Computed values

MgNi2Be (P4/mmm) by DFT (r2SCAN) => total magnetic moment per formula unit 0.00 μ_B